DFT results

PBEsol run on Ga2Al2PAs3 (space group Fmm2), +1.5% biaxial strain in the (001) plane, other dimensions held finished: energy relative to the unstrained structure = 5.060 meV atom⁻¹, ⟨σ∥⟩ (tension positive) = 2.367 GPa
PET-MAD-S 1.6 (machine-learned potential) run on Sn3TiS4Te4 (space group C2, #5), (100) biaxial strain, ε = +0.75% finished: energy relative to the unstrained structure = 0.448 meV atom⁻¹, ⟨σ∥⟩ (tension positive) = 0.339 GPa
r²SCAN run on Tl3YAc2Te6 (space group C2/m, #12), biaxially strained by +2% in the (010) plane, cell otherwise fixed finished: energy relative to the unstrained structure = 6.330 meV atom⁻¹, ⟨σ∥⟩ (tension positive) = 1.242 GPa
CHGNet 0.3.0 (machine-learned potential) run on Cu2SrO2 (space group I41/amd, #141), +0.8% strain applied along the [110] axis finished: energy relative to the unstrained structure = 0.152 meV atom⁻¹, uniaxial stress σ (positive in tension) = 0.381 GPa
r2SCAN+rVV10 run on C20H16Br2 (space group P-1, #2), biaxially strained by +1.6% in the (001) plane, cell otherwise fixed finished: energy relative to the unstrained structure = 0.336 meV atom⁻¹, ⟨σ∥⟩ (tension positive) = 0.330 GPa
PBEsol run on Pb4SnTe5 (space group R-3m), -3% biaxial strain in the (0001) plane finished: energy relative to the unstrained structure = 12.07 meV atom⁻¹, ⟨σ∥⟩ (tension positive) = -1.890 GPa
PBEsol run on Na2CaHfTe4 (space group P2/m), -1.6% biaxial strain in the (001) plane finished: energy relative to the unstrained structure = 3.183 meV atom⁻¹, ⟨σ∥⟩ (tension positive) = -1.079 GPa
PET-OMat-S (machine-learned potential) run on Ti2FeS4 (space group F-43m, #216), (111) biaxial strain, ε = -1.5% finished: energy relative to the unstrained structure = 2.865 meV atom⁻¹, ⟨σ∥⟩ (tension positive) = -1.857 GPa
PET-MAD-S 1.6 (machine-learned potential) run on RaLi4Sb2 (space group R-3m, #166), (0001) biaxial strain, ε = +0.5% finished: energy relative to the unstrained structure = 0.270 meV atom⁻¹, ⟨σ∥⟩ (tension positive) = 0.334 GPa
BEEF-vdW run on Sb4S3 (space group R-3m), +2% biaxial strain in the (0001) plane, other dimensions held finished: energy relative to the unstrained structure = 6.761 meV atom⁻¹, ⟨σ∥⟩ (tension positive) = 1.859 GPa
LDA run on lonsdaleite Si, (10-10) biaxial strain, ε = +3% finished: energy relative to the unstrained structure = 22.87 meV atom⁻¹, ⟨σ∥⟩ (tension positive) = 5.824 GPa
BLYP run on NiScLiSi (space group F-43m, #216), (001) biaxial strain, ε = +2.4% finished: energy relative to the unstrained structure = 8.406 meV atom⁻¹, ⟨σ∥⟩ (tension positive) = 3.945 GPa
PBEsol run on Al2Ga2BAs5 (space group R3m, #160), -2.4% strain applied along the [0001] axis finished: energy relative to the unstrained structure = 5.747 meV atom⁻¹, uniaxial stress σ (positive in tension) = -3.625 GPa
r²SCAN run on Mg3CdO4 (space group Pmmm), +0.75% uniaxial strain along [100] finished: energy relative to the unstrained structure = 0.469 meV atom⁻¹, uniaxial stress σ (positive in tension) = 1.915 GPa
PBEsol run on AlZnY (space group P63/mmc, #194), (0001) biaxial strain, ε = -1.2% finished: energy relative to the unstrained structure = 2.692 meV atom⁻¹, ⟨σ∥⟩ (tension positive) = -1.935 GPa
PET-OMat-S (machine-learned potential) run on WZn3N4 (space group I-42m, #121), (100) biaxial strain, ε = -1% finished: energy relative to the unstrained structure = 1.457 meV atom⁻¹, ⟨σ∥⟩ (tension positive) = -1.850 GPa
PBEsol run on hcp Au (space group P63/mmc, #194), +1% strain applied along the [11-20] axis (remark: doubtful: the k-mesh, or the interpolation on it, may be too coarse) finished: energy relative to the unstrained structure = 0.719 meV atom⁻¹, uniaxial stress σ (positive in tension) = 1.324 GPa
SCAN run on α-PbO2 (space group Pbcn), +1% uniaxial strain along [100] finished: energy relative to the unstrained structure = 0.707 meV atom⁻¹, uniaxial stress σ (positive in tension) = 1.161 GPa
PBEsol run on Na4Cd4P2BiSb (space group Pm, #6), +1.12% [100]/[010] shear strain finished: energy relative to the unstrained structure = 0.174 meV atom⁻¹, shear stress = 0.210 GPa
PET-OMAD-S (machine-learned potential) run on WN2 (space group P-6m2, #187), (10-10) biaxial strain, ε = -1.2% finished: energy relative to the unstrained structure = 6.890 meV atom⁻¹, ⟨σ∥⟩ (tension positive) = -10.05 GPa
PBEsol run on Pt2CdZnMg2O8 (space group Imm2, #44), uniaxially strained by +1% along [010], zero transverse strain finished: energy relative to the unstrained structure = 1.103 meV atom⁻¹, uniaxial stress σ (positive in tension) = 3.053 GPa
OFR2 run on Al6PAs5 (space group C222, #21), biaxially strained by +1.5% in the (001) plane, cell otherwise fixed finished: energy relative to the unstrained structure = 4.968 meV atom⁻¹, ⟨σ∥⟩ (tension positive) = 2.452 GPa
r²SCAN run on WFr2OCl5 (space group I4mm, #107), (001) biaxial strain, ε = +3% finished: energy relative to the unstrained structure = 2.849 meV atom⁻¹, ⟨σ∥⟩ (tension positive) = 0.400 GPa
PET-OMAD-S (machine-learned potential) run on CdCN2 (space group R-3m), +2.4% shear strain between [11-20] and [1-100] finished: energy relative to the unstrained structure = 0.661 meV atom⁻¹, shear stress = 0.667 GPa
PBEsol run on Li6S2Se (space group I4/mmm, #139), biaxially strained by +1.5% in the (001) plane, cell otherwise fixed finished: energy relative to the unstrained structure = 2.140 meV atom⁻¹, ⟨σ∥⟩ (tension positive) = 1.399 GPa
r2SCAN+D3(BJ) run on 1T-SnS2, uniaxially strained by -3% along [1-100], zero transverse strain finished: energy relative to the unstrained structure = 9.550 meV atom⁻¹, uniaxial stress σ (positive in tension) = -4.471 GPa
PET-OMat-S+D3(BJ) (machine-learned potential) run on GaIn3Te2Se2 (space group R3m, #160), (0001) biaxial strain, ε = -1.2% finished: energy relative to the unstrained structure = 2.057 meV atom⁻¹, ⟨σ∥⟩ (tension positive) = -0.899 GPa
rVV10 run on SnHf2S2Se4 (space group P3m1, #156), (0001) biaxial strain, ε = -1.5% finished: energy relative to the unstrained structure = 4.899 meV atom⁻¹, ⟨σ∥⟩ (tension positive) = -2.131 GPa
B3LYP+SOC run on IrN2 (space group P21/c, #14), -0.75% strain applied along the [100] axis finished: energy relative to the unstrained structure = 1.218 meV atom⁻¹, uniaxial stress σ (positive in tension) = -5.558 GPa
PBEsol run on Hg2STe (space group P-4m2), +2% biaxial strain in the (001) plane finished: energy relative to the unstrained structure = 2.946 meV atom⁻¹, ⟨σ∥⟩ (tension positive) = 0.786 GPa
r²SCAN run on NaNbS2 (space group P-6m2), -3% biaxial strain in the (0001) plane finished: energy relative to the unstrained structure = 22.49 meV atom⁻¹, ⟨σ∥⟩ (tension positive) = -6.972 GPa
r²SCAN run on ordered ZnSe0.5Te0.5 (space group R3m, #160), biaxially strained by +3% in the (0001) plane, cell otherwise fixed finished: energy relative to the unstrained structure = 17.16 meV atom⁻¹, ⟨σ∥⟩ (tension positive) = 3.506 GPa